Ti3MoCN (space group Imm2) / r²SCAN / cell volume V 153.8 Å³ / number of formula units Z 2
CoAsO4 (space group C2/m, monoclinic) / HSE06+D3 / cell volume V 125.4 Å³ / number of atoms in the cell 12
KCdZn2(BO3)2F (space group P-31c) / r2SCAN+rVV10 / unit cell volume (26 atoms) 325.8 Å³
Mn16Ni47B (space group I4/mmm, tetragonal) / r²SCAN / unit cell volume (Z = 2) 1420 Å³
Cs3Zr2Cl9 (space group R-3c, rhombohedral) / r2SCAN+rVV10 / cell volume V (hexagonal axes) 2484 Å³ / number of atoms in the cell 84
AsSeBr (space group P3m1, trigonal) / r2SCAN+rVV10 / unit-cell volume 77.13 Å³ / number of formula units Z 1 / volume per atom 25.71 Å³
TaH6C2O2Br3 (space group P-1, triclinic) / r2SCAN+rVV10 / unit cell volume (28 atoms) 404.3 Å³ / volume per atom 14.44 Å³
TiSTe (space group I212121, orthorhombic) / r²SCAN / volume of the unit cell (Z = 4) 383.9 Å³
MgPdGeO4 (space group Imma, orthorhombic) / r²SCAN / conventional cell volume (28 atoms) 316.4 Å³ / volume per atom 11.30 Å³
BaPd2Ag4 (space group I4/mmm, tetragonal) / r²SCAN / volume of the conventional unit cell 280.1 Å³ / number of atoms in the cell 14
TlAuS2 (space group P63/mmc, hexagonal) / SevenNet-0 (machine-learned potential) / volume of the unit cell 184.4 Å³ / number of formula units Z 2
NaSr4GdAg6(AsO4)6 (space group P1, triclinic) / r²SCAN / unit cell volume (Z = 1) 617.0 Å³